Computed values

DFT-r2SCAN predicts that VNb3Ra4O12 [Im-3m] has a spin wave (SW) bandwidth W_SW of 121 meV. DFT-r2SCAN predicts that IrCr4Mo [F-43m] (remark: The state that began with all its spins parallel has lost its moments, and lies 1.9 meV per spin above this order in r2SCAN, which is far less than parallel spins do in the model. So its spins don't follow the model, and none of these values can be relied on) has a spin wave (SW) bandwidth W_SW of 193 meV.